compound, space group, theory, result
fct CoPt, -, DFT-r2SCAN, unit-cell volume (2 atoms) 26.70 Å³
BaIn4GeSi2, P4/mmm, DFT-PBEsol, unit-cell volume (Z = 1) 202.0 Å³
RaBa, Fd-3m, DFT-r2SCAN, unit-cell volume 1100 Å³; number of formula units Z 8
PbFCl-type CaBrF, P4/nmm, rev-vdW-DF2, unit-cell volume 120.2 Å³; number of formula units Z 2
Cs4AuBrF2, I4/mmm, r2SCAN+rVV10, unit-cell volume (16 atoms) 597.8 Å³
BaPbTeSe, P4mm, r2SCAN+rVV10, unit-cell volume (4 atoms) 146.6 Å³
IrCo2, P-3m1, DFT-PBEsol, unit-cell volume 35.82 Å³; number of formula units Z 1
BaMg2As2, C2/m, PET-OMAD-S (machine-learned potential), unit-cell volume (10 atoms) 265.0 Å³; volume per atom 26.50 Å³